Calculated properties

| Crystal | Symmetry | Method | Remark | Result |
|---|---|---|---|---|
| tetragonal dilithium oxide | P4_2/mnm, tetragonal | DFT (LDA) | - | volume of the conventional unit cell 54.17 Å³; number of atoms in the cell 6 |
| monoclinic Ti3Ni2Si3Ge | Cm, monoclinic | DFT (r2SCAN) | - | volume of the conventional unit cell (Z = 2) 248.1 Å³ |
| orthorhombic InV2O5 | Cmcm, orthorhombic | r2SCAN+U | - | volume of the conventional unit cell 388.2 Å³; number of formula units Z 4 |
| Ru5Rh3 | Im-3m | AM05 | doubtful | volume of the conventional unit cell 218.2 Å³; number of atoms in the cell 16; volume per atom 13.64 Å³ |